r2SCAN+rVV10 gives LaSnO (P4/nmm) a total magnetic moment per formula unit of 0.00 μB.
r2SCAN+rVV10 predicts that KZnAs (I41md) has a net magnetic moment per formula unit of 0.00 μB.